Co1 Sc8 Zn3 [P6₃mc]
functional: DFT (r2SCAN)
volume: 20.0 Å³/atom

Ag1 Al1 Hg2 Se4 [I-42m]
functional: DFT (r2SCAN)
rigidity modulus: 16 GPa
Young's modulus of elasticity: 42 GPa

Hg3ZrSe2F6 [P-3m1]
functional: DFT (r2SCAN)
volume: 19.4 Å³/atom

Cl6 Re1 Tl1 [C2/c]
functional: r2SCAN+rVV10
μ_0M: 0.11 T
P(E_F): 100 %

ZrRhPdSn [F-43m]
functional: DFT (r2SCAN)
real relative permittivity (n² − k²) at 633 nm: 10
imaginary dielectric function ε_2(633 nm): 14

Ce1 Cu2 Pb2 [I4/mmm]
functional: DFT (PBEsol)
near-E_F spin polarization: 87.39 %
largest atomic spin magnetic moment: 0.796 Bohr magnetons

glassy Ga₀.₄Sn₀.₃₆Zn₀.₂₄Ox
functional: r2SCAN with HSE06's shift
remark: a learned potential made the glass
refractive index (633 nm): 1.996

C1 Nb1 Ti1 [R3m]
functional: hybrid DFT (HSE06)
formation energy from the elements: -0.67 eV atom⁻¹

As1 Ga1 In5 N5 [Cm], +2% biaxial strain in the (001) plane, other dimensions held
functional: GFN1-xTB (tight binding)
elastic strain energy: 6.971 meV per atom
⟨σ_∥⟩ (tension positive): 3.025 GPa

Cs2 I6 Mg1 Pb1 [Fm-3m]
functional: r2SCAN+rVV10 shifted to the HSE06 gap
threshold energy for direct absorption of 10 per micrometer: 3.39 eV
coefficient of direct absorption for 589 nm light: 0.00 per μm
ideal solar cell efficiency for a 0.5 μm thick absorber with direct absorption only: 2.2 %

Al6 Cr6 Mn1 [Immm], on the lattice of MnCr6Ga6
functional: LDA (VWN)
electronic DOS in a window of about ±0.4 eV centered on the Fermi energy: 0.871 states/eV per atom
largest atomic spin magnetic moment: 3.214 Bohr magnetons

Fe1 Sc3 Sn3 [C2/m]
functional: DFT (r2SCAN)
formation energy from the elements: -0.49 eV atom⁻¹